Task: estimate the r2SCAN+rVV10 result for CsNaB2Br8 (No. 147).
Answer: mean Bader charge (Cs) 0.86 e, mean Bader charge (Na) 0.88 e, mean Bader charge (B) 1.52 e and mean Bader charge (Br) -0.60 e

Task: estimate the DFT-r2SCAN result for TaIr2 (No. 71) (spin polarization neglected).
Answer: density 20.44 g/cm³, cohesive energy 7.89 eV/atom and states at Fermi level 0.807 per eV per atom

Q: What does r2SCAN+rVV10 give for InTiS2 (No. 156)?
A: The volume is 20.8 Å³ per atom.

Task: estimate the DFT-r2SCAN result for BaSrGa2Si2 (P63/mmc).
Answer: states at the Fermi level 0.37 per eV per atom

Task: estimate the r2SCAN+U result for BaIn2TiF8 (No. 10).
Answer: field gradient Vzz (Ba) 9.82 ×10²¹ V/m², field gradient's asymmetry (Ba) 0.07, quadrupole coupling size (Ba) 56.1 MHz, highest NQR line (Ba) 28.1 MHz, field gradient Vzz (In) 7.50 ×10²¹ V/m² and field gradient's asymmetry (In) 0.43

Task: estimate the DFT-PBEsol result for ZrFeCoIn (No. 216).
Answer: calculated band gap 0.00 eV

Task: estimate the DFT-r2SCAN result for Pr2ThS5 (Pnma).
Answer: distance to the next valence band 0.00 eV

Q: What does DFT-r2SCAN give for CuGa2Si2N5 (P21)?
A: The net moment is 0.00 μB per atom.

Q: What does DFT-r2SCAN give for BaPd3Ag2 (P6/mmm)?
A: The net moment is 0.00 μB per atom.

Q: What does DFT-r2SCAN give for the O(P)–V(P) pair in zincblende indium phosphide (No. 216) (remark: the host may rearrange around O_P–v_P(+2))?
A: The binding energy (positive if they attract) (O_P(+1) + v_P(+1) → O_P–v_P(+2)) is 0.05 eV.

Q: What does r2SCAN with spin–orbit coupling give for electrons in scheelite-type LuVO4 (I41/a)?
A: The highest power factor over relaxation time (300 K) is 6.8 ×10¹⁰ W/(m K² s), the highest power factor over relaxation time (600 K) is 18 ×10¹⁰ W/(m K² s) and the highest power factor over relaxation time (900 K) is 24 ×10¹⁰ W/(m K² s).

Task: estimate the DFT-r2SCAN result for BaSr(CN2)Cl2 (No. 8).
Answer: energy above hull 8 meV/atom, cohesive energy 5.19 eV/atom and density 3.46 g/cm³

Q: What does DFT-HSE06 give for InAl2P3 (No. 44) (+2.4% biaxial (001) strain at constant perpendicular cell length)?
A: The calculated smallest direct gap is 2.437 eV.

Task: estimate the GLLB-SC result for SnGe2Te6 (No. 15).
Answer: calculated smallest direct gap 1.312 eV

Q: What does DFT-r2SCAN give for Mo3Mn (No. 225)?
A: The net moment is 0.46 μB per atom.

Task: estimate the r2SCAN with spin–orbit coupling result for MgSb2Se4 (C2/m) (remark: The undoped crystal's own electrons and holes change the coefficient by 10 μV/K or more up to 10¹⁸ per cm³ at 900 K, and the second set's often at heavier doping and lower temperature too. Those values hang on the gap, and on giving electrons and holes the same relaxation time. r2SCAN usually makes a gap too narrow. HSE06 gives these bands a gap of 1.21 eV).
Answer: undoped carriers of each sign (600 K) 4.6e+15 per cm³ and undoped carriers of each sign (900 K) 1.8e+17 per cm³

Q: What does DFT-r2SCAN give for Pd5Si (No. 12)?
A: The states at the Fermi level per eV per atom of its element (Pd 4d) is 0.40 and the states at the Fermi level per eV per atom of its element (Si 3p) is 0.32.

Task: estimate the DFT-r2SCAN result for CaZn7O8 (No. 156).
Answer: refractive indices for light polarised (across c) 2.040 and refractive indices for light polarised (along c) 2.036

Q: What does DFT-r2SCAN give for FeAu2 (No. 139)?
A: The log moment slope with log volume is 0.30 and the hydrostatic bulk modulus is 148 GPa.

Task: estimate the r2SCAN+rVV10 result for (NH4)2PuCl6 (No. 225).
Answer: electrons per atom (filled shells, Pu 5f) 5.0, band centre from the valence band top (filled shells, Pu 5f) -0.90 eV, electrons per atom (filled shells, Cl 3p) 5.4 and band centre from the valence band top (filled shells, Cl 3p) -2.37 eV

Task: estimate the DFT-r2SCAN result for Y5Si4 (No. 14).
Answer: mean Bader charge (Y) 1.56 e and mean Bader charge (Si) -1.95 e

Q: What does r2SCAN+U give for the (210) surface of NiAs2O4 (P42/mbc)?
A: The surface energy is 0.51 J/m².

Task: estimate the MACE-MPA-0 (machine-learned potential) result for Ti3MoCo2Si2Ge (No. 46).
Answer: volume 13.9 Å³ per atom

Task: estimate the DFT-r2SCAN result for YNi4P2 (No. 136).
Answer: bulk modulus 182 GPa

Q: What does DFT-r2SCAN give for Sr3Ta2O8 (No. 88)?
A: The bulk modulus is 117 GPa.

Q: What does DFT-r2SCAN give for the (10-12) Ti3CrCo6Si2 surface (No. 156)?
A: The surface energy is 2.47 J/m².

Task: estimate the r2SCAN+rVV10 result for AuTe2I (No. 51).
Answer: plasmonic quality −ε1/ε2 at 633 nm 0.03, sunlight absorbed by an opaque piece 50 %, daylight through a 10 nm film 33 %, width of hyperbolic range 0.00 eV and mean interband ε2 from 800 to 2500 nm 21

Task: estimate the r2SCAN+rVV10 result for Cs3ScU2Te6 (No. 12).
Answer: volume 39.4 Å³ per atom

Task: estimate the DFT-HSE06 result for the (021) Cu2SiTe3 surface (No. 9) (terminated by half a layer of Te over Cu, Te and Si, from the bulk band edges).
Answer: surface electron affinity 3.74 eV

Q: What does r2SCAN and r2SCAN+rVV10 give for PbBrCl (lead bromochloride) (No. 62)?
A: The electronic permittivity is 5.43, the ionic permittivity is 40.4, the refractive index is 2.33, the birefringence is 0.062, the reflectance below the gap is 0.160 and the electronic polarisability is 11.6 Å³ per formula unit.

Q: What does SevenNet-0 (machine-learned potential) give for Ga2AlSb2As (No. 44)?
A: The bulk modulus is 48 GPa.

Q: What does r2SCAN with spin–orbit coupling give for holes in Cu2C3S3 (No. 2) (remark: The undoped crystal's own electrons and holes change the coefficient by 10 μV/K or more up to 10²¹ per cm³ at 300 K, up to 10²¹ at 600 K and up to 10²¹ at 900 K, and the second set's often at heavier doping and lower temperature too. Those values, of which some even have their sign reversed, hang on the overlap, and on giving electrons and holes the same relaxation time. r2SCAN can close a real gap. HSE06 gives these bands no gap)?
A: The Seebeck coefficient at 300 K (doping 1e+18 per cm³) is -21 μV/K, the Seebeck coefficient at 300 K (doping 1e+19 per cm³) is -21 μV/K, the Seebeck coefficient at 300 K (doping 1e+20 per cm³) is -22 μV/K and the Seebeck coefficient at 300 K (doping 1e+21 per cm³) is -13 μV/K.